Simulation summary

| Compound | Symmetry | Case | Functional | Surface ionization potential [eV] |
|---|---|---|---|---|
| Ag2ZnAlF7 (110) | Imma | terminated by a half layer of F over F and F, from the bulk band edges | DFT-HSE06 | 8.1 |